[DFT (r2SCAN)] tetragonal NdVAsO (space group P4/nmm, no. 129): crystal density = 6.55 g cm⁻³, formation energy ΔEcp relative to the most competing phases = 28 meV per atom, DOS at EF = 0.38 per eV per atom
[DFT (r2SCAN)] CaGaSi (space group P-6m2): ε″ (interband, 3 eV) = 14, ε″ (interband, 5 eV) = 7.4
[DFT (r2SCAN)] trigonal Na2OsF7 (space group P-3, no. 147): crystal density = 3.81 g cm⁻³, formation energy ΔEcp relative to the most competing phases = 36 meV per atom, atomisation energy per atom = 4.08 eV atom⁻¹
[PBEsol+DMFT] Fe4CoPt3 (space group P4/mmm), on the lattice of Fe4CoNi3: highest long-lived on-site d-electron moment in the paramagnetic (PM) phase = 1.284 μ_B, max. d-shell μ_inst = 2.152 μ_B, quasi-particle mass in units of the bare band mass = 2.324
[PET-OMAD-S (machine-learned potential)] hexagonal TiWN2 (space group P-6m2, no. 187): mean atomic volume = 11 Å3/atom
[HSE06 with spin–orbit coupling] rhombohedral Sb2TeSe2 (space group R-3m, no. 166): thermoelectric power of the undoped crystal at 300 K = -255 μV K⁻¹
[rigid-ion Morse (force field)] tetragonal MgZn2O3 (space group I-4m2, no. 119), -1% (110) biaxial strain: mean atomic volume = 12 Å3/atom
[r2SCAN+U and HSE06] monoclinic MgNiFe4O8 (space group C2/m, no. 12): wavenumber of the highest-lying longitudinal polar phonon = 720 cm-1